First-principles data

AlGaNi4Ti2 in P4/mmm
functional: AM05
remark: doubtful: it relaxed to a cell whose proportions differ from the given one's by over 8%
unit-cell volume: 99.00 Å³
number of formula units Z: 1

Ag2CoCu in Ama2
functional: PBEsol
volume of the conventional unit cell (Z = 4): 223.0 Å³

TlNpTiCl6 in P-31c
functional: r2SCAN+U
unit cell volume (18 atoms): 578.7 Å³
volume per atom: 32.15 Å³

PtS2 in Pa-3
functional: GFN1-xTB (tight binding)
volume of the unit cell (12 atoms): 213.5 Å³

Sn4S6TeSe in Pm
functional: rev-vdW-DF2
unit cell volume (12 atoms): 306.8 Å³
volume per atom: 25.57 Å³

Cs2ZnS2 in Ibam
functional: SevenNet-l3i5 (machine-learned potential)
unit cell volume (Z = 4): 668.4 Å³
volume per atom: 33.42 Å³

Cl6CrK2 in I4/mmm
functional: r2SCAN+rVV10
volume of the conventional unit cell: 438.7 Å³
number of formula units Z: 2

VGe in P213
functional: PBEsol
cell volume V: 111.7 Å³
number of formula units Z: 4

Ca2O17P6 in P2_1
functional: r2SCAN
unit-cell volume: 753.5 Å³
number of atoms in the cell: 50

GeMg2P4Sn in I-4
functional: WC
unit cell volume: 374.3 Å³
number of formula units Z: 2

HgPb2S2Se in P1
functional: PET-OMat-S (machine-learned potential)
volume of the unit cell: 169.7 Å³
number of formula units Z: 1
volume per atom: 28.28 Å³

Ga6La in P4/nbm
functional: PBEsol
volume of the unit cell (Z = 2): 273.6 Å³

C3HfTi5 in P31m
functional: SG4
unit cell volume (9 atoms): 121.8 Å³

L21 Fe2MnSi
functional: PBEsol
volume of the conventional unit cell (16 atoms): 168.3 Å³
volume per atom: 10.52 Å³

BiAl3O6 in Cm
functional: PBEsol
volume of the unit cell (20 atoms): 228.9 Å³
volume per atom: 11.45 Å³

Ag5Pd4 in Immm
functional: r2SCAN
volume of the unit cell (Z = 2): 290.1 Å³
volume per atom: 16.12 Å³

Ca3Hf2Se7 in I4/mmm
functional: PBEsol
unit-cell volume (Z = 2): 637.6 Å³

Cs2SnTe4Zn2 in C2/m
functional: PBEsol+U
unit-cell volume (18 atoms): 622.6 Å³

AsBi2S6SbSe2 in P1
functional: r2SCAN
unit-cell volume (12 atoms): 365.2 Å³

Rb4VTe4 in P42/nmc
functional: r2SCAN+rVV10
unit cell volume (18 atoms): 774.9 Å³

K4O4Te in P-1
functional: r2SCAN
unit cell volume: 362.5 Å³
number of formula units Z: 2

NbAg in P-6m2
functional: SevenNet-0 (machine-learned potential)
volume of the unit cell (2 atoms): 35.95 Å³

Ti3Mo2Pt in P4/mmm
functional: HISS
conventional cell volume: 92.56 Å³
number of formula units Z: 1

MgBe3O4 in P3m1
functional: PBE
conventional cell volume: 66.17 Å³
number of atoms in the cell: 8

PbSeSnTe in P4/nmm
functional: r2SCAN+rVV10
conventional cell volume: 243.3 Å³
number of atoms in the cell: 8

Nb in Im-3m
functional: PBEsol
unit cell volume (2 atoms): 34.85 Å³

SiTeTh in I4/mmm
functional: r2SCAN
cell volume V: 322.9 Å³
number of formula units Z: 4

CaSn2S3 in I4/mmm
functional: HSE06
unit cell volume: 291.1 Å³
number of formula units Z: 2

Au7BiCr in Amm2
functional: r2SCAN
volume of the unit cell: 685.4 Å³
number of formula units Z: 4

HgPd in P2_13
functional: r2SCAN
cell volume V (Z = 4): 144.9 Å³

MoSe4W in P-6m2
functional: optB88-vdW
unit cell volume (6 atoms): 128.5 Å³
volume per atom: 21.42 Å³

ZrTiVN3 in P312
functional: r2SCAN
unit-cell volume (Z = 2): 126.5 Å³